When BiSb3Te6 (Pm) is calculated with phonons at Γ and the response to a field (r2SCAN+rVV10), the εs (AMSET input) is 118.9 and the effective PO phonon energy ħω_PO is 17 meV. When Ba2SrFeO6 (Fm-3m) is calculated with r2SCAN+U, the logarithmic volume derivative of the magnetic moment is 0.26 and the bulk modulus (K) is 110 GPa. We ran PBEsol+DMFT on Ta2VMn2Co (Cmcm) and found that its max. long-lived d moment (PM state) is 0.483 μB, its largest unscreened (instantaneous) d-shell local moment is 2.039 μB and its m*/m_band is 1.343. We ran HSE06 + spin-orbit coupling on valence-band holes in elpasolite Cs2NaYBr6 (Fm-3m) and found that its maximum S²σ/τ at room temperature is 18 ×10¹⁰ W/(m K² s), its maximum S²σ/τ at 600 K is 33 ×10¹⁰ W/(m K² s) and its maximum S²σ/τ at 900 K is 39 ×10¹⁰ W/(m K² s). When Ca7Ni4Sn13 (P4/m) is calculated with r2SCAN, the maximum ρλ over the transport axes is 47.2 ×10⁻¹⁶ Ω m². When TlCrTeO6 (P-31c) is calculated with r2SCAN, the hole effective mass in the ab plane is 5.0 m_0 and the mh* (∥ c) is 19 m_0. When Nb4CN3 (Pm) is calculated with MACE-MPA-0 (machine-learned potential), the lowest zone-center optical phonon frequency (negative if imaginary) is 114.8 cm⁻¹. When TlMo6S8 (R-3) is calculated with r2SCAN, the formation energy is -0.8 eV per atom. We ran r2SCAN on Zr3Mn2Ag (P4/mmm) and found that its C11 is 147 GPa, its C12 is 38.0 GPa, its C13 is 80.9 GPa, its C33 is 110 GPa, its C44 is 61.9 GPa and its C66 is 31.1 GPa. We ran r2SCAN on Sc2Co3Ru (P63/mmc) and found that its formation energy is -0.3 eV per atom. We ran HSE06 + spin-orbit coupling on electrons in Ca2B2O5 (P21/c) and found that its thermoelectric power at 600 K and a carrier density of 1e+18 cm⁻³ is -501 μV/K, its thermoelectric power at 600 K and a carrier density of 1e+19 cm⁻³ is -305 μV/K and its thermoelectric power at 600 K and a carrier density of 1e+20 cm⁻³ is -131 μV/K. When Ca3Ni2O5 (Immm) is calculated with r2SCAN, the D_calc is 4.496 g/cm^3, the average nearest-neighbor distance is 2.015 Å, the lattice constant a is 3.265 Å, the unit-cell parameter b is 3.700 Å, the unit-cell edge length c is 19.42 Å and the mean distance d_avg of the 4 nearest atoms from the Ni site is 1.866 Å. We ran r2SCAN on ScCu3Zn6 (P21/c) and found that its formation energy is -0.2 eV per atom. Measurements on Mg0.5Zn0.5O (alloy) find a band gap of 4.5 eV (film, metastable solid solution). We ran HSEsol on MgZnO2 (Pmc21) and found that its computed energy gap is 3.8 eV. We ran r2SCAN+U on a neutral Mn vacancy in BaYMn2O5 (P4/mmm) (Mn-rich) and found that its defect formation energy without geometry optimisation is 5.22 eV and its ΔM_tot is 5.7 μB. When the V_Se defect in ordered MgTe0.5Se0.5 (P3m1) is calculated with HSE06, the trap level Et − Ev (2+/0) is 1.50 eV and the trap depth Ec − Et (2+/0) is 1.17 eV. When an isolated sheet of MnPd2O6 (P-31m) (1L) is calculated with HSE12, the surface IP is 9.8 eV. When MnAl6Si4O19 (P21/m) is calculated with r2SCAN+U, the E above hull is 74 meV/atom and the D_calc is 3.47 g/cm^3. When holes in β-InSe (P63/mmc) is calculated with r2SCAN + spin-orbit coupling (remark: The undoped crystal's own electrons and holes change the coefficient by 10 μV/K or more up to 10¹⁸ per cm³ at 900 K, and the second set's often at heavier doping and lower temperature too. Those values hang on the gap, and on giving electrons and holes the same relaxation time. r2SCAN usually makes a gap too narrow. HSE06 gives these bands a gap of 1.18 eV), the thermoelectric power at room temperature and a carrier density of 1e+18 cm⁻³ is 425 μV/K, the thermoelectric power at room temperature and a carrier density of 1e+19 cm⁻³ is 234 μV/K and the thermoelectric power at room temperature and a carrier density of 1e+20 cm⁻³ is 82 μV/K. When negative charge carriers (e⁻) in Ba7Bi4O (C2/m) is calculated with r2SCAN + spin-orbit coupling (remark: The undoped crystal's own electrons and holes change the coefficient by 10 μV/K or more up to 10¹⁸ per cm³ at 900 K, and the second set's often at heavier doping and lower temperature too. Those values hang on the gap, and on giving electrons and holes the same relaxation time. r2SCAN usually makes a gap too narrow. HSE06 gives these bands a gap of 1.09 eV), the thermoelectric power at 600 K and a carrier density of 1e+18 cm⁻³ is -671 μV/K, the thermoelectric power at 600 K and a carrier density of 1e+19 cm⁻³ is -474 μV/K, the thermoelectric power at 600 K and a carrier density of 1e+20 cm⁻³ is -278 μV/K and the thermoelectric power at 600 K and a carrier density of 1e+21 cm⁻³ is -89 μV/K. When Mg2Pd3In5 (Cmc21) is calculated with r2SCAN, the g(EF) is 0.36 per eV per atom. When TlPrMo2O8 (Pbcn) is calculated with r2SCAN, the average electron effective mass is 2.00 m_0. When AuSbSe3 (C2/m) is calculated with r2SCAN+rVV10, the E above hull is 58 meV/atom, the cohesive energy of the solid is 3.07 eV per atom, the D_calc is 6.85 g/cm^3 and the DFT+SOC formation energy is -0.120 eV per atom. When BiHfIrO6 (P-31c) (at 600 K) is calculated with r2SCAN, the frequency at which the normalised accumulated lattice thermal conductivity reaches 50% is 44 cm⁻¹ and the frequency at which the normalised accumulated lattice thermal conductivity reaches 90% is 285 cm⁻¹. When negative charge carriers (e⁻) in Mg6ZrS8 (Fm-3m) is calculated with HSE06 + spin-orbit coupling, the thermoelectric power at room temperature and a carrier density of 1e+18 cm⁻³ is -663 μV/K, the thermoelectric power at room temperature and a carrier density of 1e+19 cm⁻³ is -465 μV/K, the thermoelectric power at room temperature and a carrier density of 1e+20 cm⁻³ is -268 μV/K and the thermoelectric power at room temperature and a carrier density of 1e+21 cm⁻³ is -87 μV/K. We ran r2SCAN on BaPdRuSiGe (C222) (2:2 superlattice) and found that its D(E) averaged from about 0.4 eV below to about 0.4 eV above EF is 0.335 states/eV per atom. When the (110) surface of FeTa2O6 (P42/mnm) is calculated with r2SCAN, the surface IP is 4.7 eV. We ran HSE06 on CmAsO4 (I41/a) and found that its computed direct gap Eg^dir is 5.59 eV and its computed band gap including spin-orbit coupling is 4.93 eV. When K2NaMnBr5 (Cmc21) is calculated with r2SCAN+U+rVV10, the computed direct gap Eg^dir is 4.12 eV. We ran r2SCAN+rVV10 on SrAgCl4 (Pmmn) and found that its luminous transmittance T_lum for a 10 nm thin film is 90 %, its energy width ΔE of the hyperbolic window is 1.92 eV and its average imaginary part of the interband relative permittivity (800–2500 nm) is 2.2. When ordered Ba0.625Sr0.375 (Pmm2) is calculated with r2SCAN, the bulk modulus (K) is 9.7 GPa. When Ag2CoScF7 (Imma) is calculated with r2SCAN+U, the D_calc is 4.88 g/cm^3.